Simulation summary

amorphous Hf61Zr21La18 oxide / r2SCAN+rVV10 (remark: a learned potential made the glass; this method failed its lab check; its conductivities tend to be low) / Allen–Feldman κ at 600 K 0.935 W m-1 K-1